compound, symmetry, case, functional, remark, result
Pt(100) (Fm-3m) grown on NaF(100) (Fm-3m), -, -, r2SCAN+rVV10, -, shortest distance across 2.44 Å; interface dipole 1.75 eV
Mn2Fe21B6, Fm-3m, -, DFT (r2SCAN), the magnetic order is undecided, magnetic moment 1.45 μB/atom
Pt7GaGe2, I4/mmm, -, DFT (r2SCAN), -, interband ε2 (0.5 eV) 57; interband ε2 (0.75 eV) 65; interband ε2 (1 eV) 31; interband ε2 (1.25 eV) 33; interband ε2 (1.5 eV) 33; interband ε2 (2 eV) 27
NbV2B, Cmcm, -, DFT (r2SCAN), -, field gradient Vzz (Nb) 6.47 ×10²¹ V/m²; field gradient's asymmetry (Nb) 0.15; quadrupole coupling size (Nb) 50.1 MHz; highest NQR line (Nb) 8.33 MHz; field gradient Vzz (V) -2.67 ×10²¹ V/m²; field gradient's asymmetry (V) 0.59
Cu2HgSiS4, Pmn2_1, "Dy incorporated on the Hg sublattice (Dy_Hg), in the growth environment that most promotes this defect", r2SCAN with HSE06 band edges, further charges may be stable, formation energy with Fermi level in mid gap 1.23 eV
Li6NIBr2, C2/m, -, hybrid DFT (HSE06), -, computed band gap 3.55 eV
Rb5RhSeO2, P4/mmm, "neutral Se monovacancy (V_Se), 36 atoms per supercell", DFT (PBEsol), -, computed widest gap near the Fermi level 0.408 eV; computed gap between filled and empty levels 0.000 eV
Mg4AgAu15, P4/mmm, -, DFT (r2SCAN), -, mean interband ε2 from 800 to 2500 nm 19
TiTcBe4, F-43m, -, DFT (r2SCAN), -, mean Bader basin volume (Ti) 9.4 Å³; mean Bader basin volume (Tc) 23.8 Å³; mean Bader basin volume (Be) 6.4 Å³
CaMgAl, Imma, -, DFT (r2SCAN), "metallic, and in good metals electrons carry most of the heat", electronic thermal conductivity by Wiedemann Franz at 300 K 49 W/(m K); bulk over shear modulus 1.33; longitudinal sound speed 6.46 km/s; transverse sound speed 3.95 km/s; mean sound speed 4.37 km/s; Debye temperature 449 K; minimum lattice thermal conductivity 0.95 W/(m K)
Al6P5As, P-4m2, -, hybrid DFT (HSE06), -, computed smallest direct gap 2.220 eV
Sr4PtTi3O12, P4/m, -, r2SCAN+SOC, "The undoped crystal's own electrons and holes change the coefficient by 10 μV/K or more up to 10¹⁸ per cm³ at 900 K, and the second set's often at heavier doping and lower temperature too. Those values hang on the gap, and on giving electrons and holes the same relaxation time. r2SCAN usually makes a gap too narrow. HSE06 gives these bands a gap of 2.66 eV", "undoped Seebeck coefficient (a, 900 K) -702 μV/K; undoped Seebeck coefficient (c, 900 K) -581 μV/K"
ScZrCoCu, F-43m, -, DFT (r2SCAN), -, reflectance (450 nm) 38 %; reflectance (550 nm) 47 %; reflectance (633 nm) 56 %; reflectance (650 nm) 56 %
Cs3RbCo2Cl8, P-3m1, -, r2SCAN+U+rVV10, -, energy above hull 59 meV/atom; density 3.10 g/cm³
Hf3C, Immm, (0 1 0) surface plane, r2SCAN+rVV10, -, work function 3.61 eV
CsIrS2, P6_3/mmc, "(11-20) surface plane, t_film = 7.5 Å", DFT (r2SCAN), -, surface energy 0.64 J/m2
CsMnIn2Cl5, I4/mcm, -, r2SCAN+U+rVV10, -, quadrupole coupling size (Mn) 14.2 MHz; highest NQR line (Mn) 4.25 MHz; field gradient Vzz (In) -3.11 ×10²¹ V/m²; field gradient's asymmetry (In) 0.65; quadrupole coupling size (In) 58.1 MHz; highest NQR line (In) 9.34 MHz
arsenene on Sb2Te2Se, -, -, r2SCAN+rVV10, -, binding energy 14.10 meV/Å²; spacing 3.566 Å; interface dipole 0.057 eV
W2O5, Cm, -, r2SCAN+U, -, density 5.27 g/cm³; energy above competing phases 159 meV/atom
Pt4Cu2Al9, P-1, "neutral Cu on the Pt site (Cu_Pt) (next to 8 Al, 1 Cu and 2 Pt), 30-atom supercell, elemental reference states", OFR2, doubtful: it includes the strain energy of another functional's geometry, formation energy 2.06 eV
Li2BaTe2, P-3m1, -, an estimate of Ce³⁺'s light (r2SCAN+U ΔSCF and a learned potential's force constants), -, estimated Stokes shift of Ce³⁺ 0.08 eV; estimated width of each of Ce³⁺'s two emission bands at 300 K 110 meV
PdZn2Al, P4/mmm, -, DFT (r2SCAN), -, formation energy -0.40 eV/atom
Sr2ZrHfO6, Fm-3m, -, r2SCAN+rVV10, -, electron effective mass 0.50 m_e
wurtzite-derived Zn3MoN4, -, temperature: 300 K, DFT (r2SCAN), -, median free path (heat carriers) 220 nm; median speed (heat carriers) 3.0 km/s; median lifetime (heat carriers) 55 ps
Ag2PO3F, C2/c, -, hybrid DFT (HSE06), -, electronic permittivity 3.10; refractive index 1.76; birefringence 0.055; reflectance below the gap 0.076; electronic polarisability 9.23 Å³ per formula unit
MgCu5In2, P4/mmm, -, DFT (r2SCAN), -, mean Bader charge (Mg) 1.59 e; mean Bader charge (Cu) -0.33 e; mean Bader charge (In) 0.04 e
AgAu5Al4, Immm, -, DFT (r2SCAN), -, unscreened plasma energy of free electrons 5.79 eV; least unscreened plasma energy over polarisations 5.67 eV; plasmonic quality −ε1/ε2 at 633 nm 0.49; sunlight absorbed by an opaque piece 28 %; daylight through a 10 nm film 20 %; width of hyperbolic range 0.00 eV
Na3Tl2AcO6, C2/m, -, r2SCAN shifted to the HSE06 gap, -, refractive index at long wavelengths 2.08; electronic permittivity 4.34; refractive index at 589 nm 2.23; birefringence at long wavelengths 0.112; birefringence at 589 nm 0.136; onset of direct absorption at 1 per μm 2.42 eV
Zr2TiHfO8, C222, -, DFT (r2SCAN), -, lowest optical phonon at the zone centre (negative if imaginary) 96.07 cm⁻¹
Ba2Mn2BeAs2Te2, P-4m2, -, r2SCAN+rVV10, -, density 5.70 g/cm³; energy above competing phases 98 meV/atom; cohesive energy 3.99 eV/atom
Cr3Fe, Cmmm, -, DFT (r2SCAN), -, volume 12.9 Å³/atom
Ta4FeGa, P4/mcc, -, "Meep, on r2SCAN", -, wire-grid extinction ratio at 248 nm 34.2 dB; wire-grid transmittance at 248 nm 45 %